At the vdW-DF3-opt2 level, antimonyl iodide in Cmce shows a cell volume (Z = 8) of 565.0 Å³.
At the hybrid DFT (HSE06) level, Si<sub>2</sub>BP in I-42d shows a unit cell volume (Z = 4) of 241.9 Å³.
According to DFT (r2SCAN), La<sub>6</sub>Cu<sub>2</sub>ZnAg<sub>3</sub> in I4mm has a unit-cell volume of 632.8 Å³ and a number of formula units Z of 2.
At the PET-OMat-S (machine-learned potential) level, La3YAu4Si4 in C2/m shows a unit cell volume (24 atoms) of 547.7 Å³ and a volume per atom of 22.82 Å³.
According to DFT-PBE, BaPd<sub>3</sub>HgS<sub>2</sub> in R-3m has a unit cell volume (hexagonal axes) of 500.6 Å³ and a number of atoms in the cell of 21.
According to DFT (r2SCAN), CsRbNa4O3 in I4mm has a cell volume (Z = 2) of 316.8 Å³ and a volume per atom of 17.60 Å³.
At the DFT (LDA) level, Li<sub>2</sub>NaAgS<sub>2</sub> in P-4m2 shows a volume of the unit cell (6 atoms) of 104.4 Å³.
According to WC, CsC<sub>2</sub> in I4/mmm has a volume of the unit cell (Z = 2) of 165.9 Å³.
At the PBE+U level, Fe<sub>2</sub>ReOsO<sub>8</sub> in P2<sub>1</sub>/m shows a volume of the conventional unit cell of 263.0 Å³ and a number of formula units Z of 2.
According to DFT (r2SCAN), Nb<sub>2</sub>PtAg<sub>3</sub> in Pmm2 has a unit-cell volume (6 atoms) of 100.6 Å³.
At the DFT-PBE level, magnesium heptaboride in Cmmm shows a unit cell volume (32 atoms) of 271.0 Å³ and a volume per atom of 8.470 Å³.
According to r2SCAN+U, CsRbNaFeF<sub>6</sub> in F-43m has a unit-cell volume of 634.4 Å³, a number of formula units Z of 4 and a volume per atom of 15.86 Å³.
According to rigid-ion Morse (force field), ZrSnO4 in Cmmm has a cell volume (Z = 2) of 148.6 Å³.
According to DFT (r2SCAN), YAsO<sub>2</sub>S in P3m1 has a unit-cell volume of 78.78 Å³ and a number of atoms in the cell of 5.
At the hybrid DFT (HSE06) level, germania in Pna2<sub>1</sub> shows a conventional cell volume of 194.1 Å³, a number of atoms in the cell of 12 and a volume per atom of 16.17 Å³.
According to DFT (r2SCAN), Nb3V5 in Cmmm has a cell volume (16 atoms) of 242.4 Å³.
According to HSEsol, SrZn<sub>3</sub>Al<sub>4</sub> in P4/mmm has a unit-cell volume (8 atoms) of 152.8 Å³ and a volume per atom of 19.10 Å³.
At the HSEsol level, CABB in Cmcm shows a unit-cell volume of 1410 Å³ and a number of atoms in the cell of 40.
At the SevenNet-l3i5 (machine-learned potential) level, CaHfO<sub>2</sub>S in P4/mmm shows a cell volume V (5 atoms) of 86.05 Å³.
At the DFT (r2SCAN) level, barium dititanate in Cmmm shows a volume of the conventional unit cell (Z = 2) of 191.8 Å³.
According to optB88-vdW, tin in Pm-3m has a unit cell volume (1 atom) of 29.44 Å³ and a volume per atom of 29.44 Å³.
According to PBE+U, RuMnO<sub>4</sub> in C2/m has a conventional cell volume (Z = 8) of 689.3 Å³.
At the PET-OMat-S (machine-learned potential) level, Pb<sub>3</sub>HfNb<sub>2</sub>O<sub>9</sub> in Cmmm shows a unit cell volume (30 atoms) of 421.5 Å³.
At the PBE+D3(BJ) level, SnSeS in P-3m1 shows a cell volume V of 272.8 Å³ and a number of atoms in the cell of 12.
At the DFT (LDA) level, Heusler HfCu2Al in Fm-3m shows a volume of the conventional unit cell (Z = 4) of 223.8 Å³ and a volume per atom of 13.99 Å³.
According to vdW-DF-cx, MnP-type tungsten phosphide has a unit cell volume (Z = 4) of 116.5 Å³.
At the hybrid DFT (HSE06) level, Cu<sub>2</sub>SiO<sub>3</sub> in Cmcm shows a unit cell volume (24 atoms) of 502.8 Å³.
At the DFT-PBE level, B1 indium(III) nitride shows a unit cell volume (8 atoms) of 104.3 Å³ and a volume per atom of 13.04 Å³.
At the DFT-PBE level, V<sub>6</sub>PtSi in Pm-3 shows a cell volume of 107.8 Å³, a number of formula units Z of 1 and a volume per atom of 13.48 Å³.
According to PET-OMat-S (machine-learned potential), CaCu2Si in R-3m has a volume of the unit cell (hexagonal axes) of 216.2 Å³ and a number of atoms in the cell of 12.
According to rigid-ion Morse (force field), rhombohedral ScCuO<sub>2</sub> has a conventional cell volume (hexagonal axes, Z = 3) of 152.7 Å³.
At the DFT (r2SCAN) level, FeNi<sub>3</sub>Zn in C2/m shows a unit cell volume (20 atoms) of 224.6 Å³.